DFT results

Ca4PdCd3 in Im-3m, wavelength: 532, thickness: 10 by DFT-PBEsol -> yellowness b* -1, chroma C* 3, share of sunlight that a flat surface absorbs 32 %, transmittance of daylight through a film 10 nm thick 47 %, width of the hyperbolic range of photon energy 0.00 eV, contrast of the reflectance between polarisations at 532 nm 0 points
CaY2C6 in C2/m, wavelength: 532, thickness: 10 by DFT-PBEsol -> yellowness b* 73, chroma C* 73, share of sunlight that a flat surface absorbs 32 %, transmittance of daylight through a film 10 nm thick 90 %, width of the hyperbolic range of photon energy 0.19 eV, contrast of the reflectance between polarisations at 532 nm 53 points
trigonal Pd$_3$CuIn$_2$ in P-3m1, No. 164, wavelength: 633, thickness: 10 by DFT-PBEsol -> yellowness b* 14, chroma C* 14, share of sunlight that a flat surface absorbs 31 %, transmittance of daylight through a film 10 nm thick 47 %, width of the hyperbolic range of photon energy 0.00 eV, contrast of the reflectance between polarisations at 633 nm 6 points
tetragonal BaAlSiBi in I4/mmm, No. 139, wavelength: 555, thickness: 10 by DFT-r2SCAN -> yellowness b* -8, chroma C* 8, share of sunlight that a flat surface absorbs 47 %, transmittance of daylight through a film 10 nm thick 39 %, width of the hyperbolic range of photon energy 0.61 eV, contrast of the reflectance between polarisations at 555 nm 4 points
rhombohedral Ca$_2$ZnAl$_3$ in R-3m, No. 166, wavelength: 633, thickness: 10 by DFT-PBEsol -> yellowness b* 1, chroma C* 4, share of sunlight that a flat surface absorbs 31 %, transmittance of daylight through a film 10 nm thick 25 %, width of the hyperbolic range of photon energy 0.00 eV, contrast of the reflectance between polarisations at 633 nm 1 points
SnSbTe in P-3m1, wavelength: 300, thickness: 10 by DFT-PBEsol -> yellowness b* -1, chroma C* 2, share of sunlight that a flat surface absorbs 29 %, transmittance of daylight through a film 10 nm thick 12 %, width of the hyperbolic range of photon energy 0.00 eV, contrast of the reflectance between polarisations at 300 nm 0 points
Sc2ZrAlC2 in P63/mmc, wavelength: 633, thickness: 10 by DFT-PBEsol -> yellowness b* 2, chroma C* 4, share of sunlight that a flat surface absorbs 45 %, transmittance of daylight through a film 10 nm thick 37 %, width of the hyperbolic range of photon energy 0.00 eV, contrast of the reflectance between polarisations at 633 nm 0 points
trigonal Sc$_2$TiPt$_3$ in P-3m1, No. 164, wavelength: 633, thickness: 10 by DFT-PBEsol -> yellowness b* 24, chroma C* 25, share of sunlight that a flat surface absorbs 39 %, transmittance of daylight through a film 10 nm thick 49 %, width of the hyperbolic range of photon energy 0.00 eV, contrast of the reflectance between polarisations at 633 nm 2 points
KPdH4 in P4/mmm, wavelength: 633, thickness: 10 by r2SCAN+rVV10 -> yellowness b* 4, chroma C* 10, share of sunlight that a flat surface absorbs 45 %, share of daylight that a film 10 nm thick passes 68 %, width of the hyperbolic range of photon energy 1.58 eV